Calculated properties

| Crystal | Space group | Method | Result |
|---|---|---|---|
| TiMoF6 | C2/m, #12 | r²SCAN+U shifted to the HSE06 gap | static refractive index n(0) 1.51; ion-clamped dielectric constant 2.29; real part of the complex refractive index at 589 nm 1.53; optical anisotropy Δn in the long-wavelength limit 0.017; double refraction for 589 nm light 0.020; Abbe number 39 |
| Na2VOF5 | P1, #1 | r²SCAN shifted to the HSE06 gap | static refractive index n(0) 1.51; ion-clamped dielectric constant 2.29; real part of the complex refractive index at 589 nm 1.54; optical anisotropy Δn in the long-wavelength limit 0.169; double refraction for 589 nm light 0.186; Abbe number 31 |
| V4OF11 | P1, #1 | r²SCAN+U shifted to the HSE06 gap | static refractive index n(0) 1.73; ion-clamped dielectric constant 3.00; real part of the complex refractive index at 589 nm 1.82; optical anisotropy Δn in the long-wavelength limit 0.264; double refraction for 589 nm light 0.349; photon energy hν at the 1 per micron onset of direct absorption 2.85 eV |
| LiMnAsO4 | Pnma, #62 | r²SCAN+U shifted to the HSE06 gap | static refractive index n(0) 1.77; ion-clamped dielectric constant 3.13; real part of the complex refractive index at 589 nm 1.79; optical anisotropy Δn in the long-wavelength limit 0.044; double refraction for 589 nm light 0.045; Abbe number 42 |
| spinel MnIn2O4 | - | r²SCAN+U shifted to the HSE06 gap | static refractive index n(0) 1.97; ion-clamped dielectric constant 3.87; real part of the complex refractive index at 589 nm 2.05; photon energy hν at the 1 per micron onset of direct absorption 2.41 eV; calculated absorption threshold measured from the band-gap energy 0.04 eV; photon energy hν at the 10 per micron onset of direct absorption 4.49 eV |
| C13H7Cl2FO2 | P2_1, #4 | r²SCAN+rVV10 shifted to the HSE06 gap | static refractive index n(0) 1.81; ion-clamped dielectric constant 3.28; real part of the complex refractive index at 589 nm 1.87; optical anisotropy Δn in the long-wavelength limit 0.373; double refraction for 589 nm light 0.427; Abbe number 19 |
| CsTl2ZnF5 | I4/mcm, #140 | r²SCAN shifted to the HSE06 gap | static refractive index n(0) 1.75; ion-clamped dielectric constant 3.07; real part of the complex refractive index at 589 nm 1.79; optical anisotropy Δn in the long-wavelength limit 0.025; double refraction for 589 nm light 0.031; Abbe number 30 |
| MgCd2S3 | Imm2, #44 | r²SCAN shifted to the HSE06 gap | static refractive index n(0) 2.17; ion-clamped dielectric constant 4.72; real part of the complex refractive index at 589 nm 2.28; optical anisotropy Δn in the long-wavelength limit 0.003; double refraction for 589 nm light 0.003; Abbe number 12 |
| SrS2 | Immm, #71 | r²SCAN+rVV10 shifted to the HSE06 gap | static refractive index n(0) 2.12; ion-clamped dielectric constant 4.48; real part of the complex refractive index at 589 nm 2.20; optical anisotropy Δn in the long-wavelength limit 0.445; double refraction for 589 nm light 0.507; photon energy hν at the 1 per micron onset of direct absorption 2.82 eV |
| ordered Cs0.5Rb0.5PbBi | Imm2, #44 | r²SCAN shifted to the HSE06 gap + SOC | static refractive index n(0) 4.28; ion-clamped dielectric constant 18.3; real part of the complex refractive index at 589 nm 2.91; optical anisotropy Δn in the long-wavelength limit 0.371; double refraction for 589 nm light 0.530; photon energy hν at the 1 per micron onset of direct absorption 0.79 eV |
| RbPuGe2Cl8 | P-1, #2 | r²SCAN+rVV10 shifted to the HSE06 gap | static refractive index n(0) 1.77; ion-clamped dielectric constant 3.12; real part of the complex refractive index at 589 nm 1.80; optical anisotropy Δn in the long-wavelength limit 0.091; double refraction for 589 nm light 0.103; Abbe number 34 |
| EuGa3(BO3)4 | C2 | r²SCAN shifted to the HSE06 gap | static refractive index n(0) 1.80; ion-clamped dielectric constant 3.23; real part of the complex refractive index at 589 nm 1.85; optical anisotropy Δn in the long-wavelength limit 0.109; double refraction for 589 nm light 0.151; Abbe number 11 |